Computed values

| Formula | Theory | V_zz(P) [×10²¹ V/m²] | (V_xx − V_yy)/V_zz at the P site |
|---|---|---|---|
| florenskyite (TiFeP) | DFT-r2SCAN | 1.15 | 0.75 |